1. AcB2O4I in P-1: r²SCAN electrons per atom (filled shells, Ac 6d) 1.2, band centre from the valence band top (filled shells, Ac 6d) -4.33 eV, electrons per atom (filled shells, Ac 5f) 0.4, band centre from the valence band top (filled shells, Ac 5f) -3.99 eV, electrons per atom (filled shells, B 2p) 1.1, band centre from the valence band top (filled shells, B 2p) -7.35 eV